tetragonal PbLa2S4 (I-42d)
functional: r²SCAN
ΔEf: -2.0 eV/atom

hexagonal Ta3VN4 (11-20) (P-6m2), 7.2 Å film
functional: r2SCAN+D3(BJ)
remark: doubtful
maximum site-projected spin moment: 1.218 Bohr magnetons

Cr2AlB2 (Cmmm), (010) surface, ending in Al over Cr
functional: r²SCAN
workfunction: 3.6 eV

CaCu2ZnGa (Imm2)
functional: r²SCAN
calcium electric field gradient (Vzz): 0.54 ×10²¹ V/m²
asymmetry parameter of the electric field gradient at Ca: 0.49
magnitude of e²qQ/h at the Ca site: 0.535 MHz
highest zero-field quadrupole resonance frequency of the Ca nuclei: 0.112 MHz
zinc electric field gradient (Vzz): 1.13 ×10²¹ V/m²
asymmetry parameter of the electric field gradient at Zn: 0.34

orthorhombic Ta2NbSi (Ama2)
functional: HSE
average DOS within approximately ±0.2 eV of the Fermi level: 0.915 states/eV per atom

monoclinic RhInO4 (P2_1/c)
functional: r²SCAN
lowest zone-centre optic mode frequency (negative when imaginary): 101.4 cm^-1

Y2Ti2O7 (Cmc21)
functional: r²SCAN
avg. Bader charge (Y): 2.29 e
avg. Bader charge (Ti): 2.29 e
avg. Bader charge (O): -1.31 e

GaN covered by amorphous Al0.8Si0.2O0.97N0.42
functional: r2SCAN with hybrid band edges
remark: a learned potential made the glass
VBM of the semiconductor relative to the insulator: 0.280 eV

Rb2Mo3O10 (C2/c)
functional: r²SCAN
rigidity modulus: 10 GPa
Young modulus: 25 GPa

cubic zinc telluride
functional: r2SCAN+rVV10
αV/3 at 300 K: 8.2 10⁻⁶/K
average linear CTE (300–1000 K): 8.6 10⁻⁶/K
coefficient of thermal expansion at 300 K in the full quasiharmonic approximation: 8.6 10⁻⁶/K
Grüneisen parameter γ at 300 K: 0.90
thermal pressure coefficient γV at 300 K: 1.3 MPa/K
ΔVZP/V_static: 0.35 % of volume
observed: linear thermal expansion coefficient = 8.19 10⁻⁶/K (cubic, 283 K), Grüneisen parameter = 0.07 (zincblende, low-temperature limit, from thermal expansion)

tetragonal Co2ZnGa2 (P4/mbm)
functional: r²SCAN
rigidity modulus: 64.0 GPa
Young modulus: 167 GPa
Poisson's ratio ν: 0.31
density: 8.30 g/cc
modulus of hydrostatic compression: 143 GPa
Ranganathan–Ostoja-Starzewski anisotropy index: 1.0

rhombohedral ordered RbBr0.5Cl0.5 (R-3m)
functional: r2SCAN+rVV10
volume: 38 Å^3/atom

rhombohedral Ba2NBr (R3m)
functional: r2SCAN+rVV10
conduction-band effective mass: 0.71 m_0

tetragonal Ni4Zn8In (I4/mmm)
functional: r²SCAN
Drude plasma energy ħΩ_p: 6.31 eV
r.m.s. Fermi speed: 7.24 ×10⁵ m/s
electrical resistivity times electron MFP: 9.27 ×10⁻¹⁶ Ω m²
minimum plasma energy ħω_p: 4.68 eV
maximum plasma energy ħω_p: 6.99 eV
product of resistivity and electron mean free path along the most favourable axis: 7.60 ×10⁻¹⁶ Ω m²

rhombohedral RbKV2Cl8 (R-3)
functional: r2SCAN+U+rVV10 shifted to the HSE06 gap
refractive index n (λ → ∞): 1.69
ε∞: 2.84
RI at 589 nm: 1.72
birefringence Δn at long wavelengths: 0.003
birefringence at a wavelength of 589 nm: 0.004
Abbe number Vd: 25

tetragonal Tl9YTe6 (I4/m)
functional: r2SCAN+rVV10
minimum yttrium–tellurium bond distance d_min: 3.08 Å
minimum thallium–tellurium bond distance d_min: 3.19 Å